Sr3Zr2Se7 (space group I4/mmm, #139) / DFT-r2SCAN / unit-cell volume (Z = 2) 701.5 Å³ / volume per atom 29.23 Å³
Nb5Mo4Co (space group P4/mmm) / DFT-r2SCAN / unit-cell volume (10 atoms) 162.1 Å³ / volume per atom 16.21 Å³
KDyO2 (space group R-3m, #166) / DFT-r2SCAN / unit-cell volume (hexagonal axes, Z = 3) 191.9 Å³
FeNbMoO7 (space group P6_3, #173) / DFT-r2SCAN / unit-cell volume 390.6 Å³ / number of atoms in the cell 20
RbIrS2 (space group R3m, #160) / DFT-r2SCAN / unit-cell volume (hexagonal axes, 12 atoms) 255.6 Å³ / volume per atom 21.30 Å³
Ta3TiC4 (space group P4/mmm, #123) / PET-OMat-S (machine-learned potential) / unit-cell volume (8 atoms) 88.05 Å³
Ba4Pd9Ag4 (space group R-3m, #166) / DFT-r2SCAN / unit-cell volume (hexagonal axes, Z = 3) 1113 Å³
Li8GeO6 (space group P6_3cm, #185) / DFT (LDA) / unit-cell volume 263.9 Å³ / number of formula units Z 2 / volume per atom 8.797 Å³
ScOCl (space group C2/m) / PET-MAD-S 1.6+D3(BJ) (machine-learned potential) / unit-cell volume 429.3 Å³ / number of atoms in the cell 24
Na3Th(PO4)(P2O7) (space group P-1) / DFT-r2SCAN / unit-cell volume 454.0 Å³ / number of formula units Z 2 / volume per atom 12.61 Å³
Cu2HgSiSSe3 (space group Cm) / HSE03 / unit-cell volume 351.5 Å³ / number of atoms in the cell 16
Pb2SnTe4 (space group Ama2, #40) / DFT-PBE / unit-cell volume 1046 Å³ / number of formula units Z 4
In7Sb2 (space group P-31m, #162) / DFT-PBEsol / unit-cell volume (Z = 1) 234.1 Å³
BaAg6Sn4 (space group P-6m2, #187) / DFT-r2SCAN / unit-cell volume (11 atoms) 255.1 Å³
La3Y2Si5 (space group Cmcm) / DFT-r2SCAN / unit-cell volume 970.4 Å³ / number of atoms in the cell 40 / volume per atom 24.26 Å³
In2GaAl2P5 (space group I-4m2) / MACE-MPA-0 (machine-learned potential) / unit-cell volume 460.2 Å³ / number of atoms in the cell 20